{"compound": "Al3Ga2PAs4", "space_group": "Imm2, no. 44", "system": "under an applied pressure of 0.5 GPa", "method": "HSE06", "computed band-gap energy [eV]": 2.0}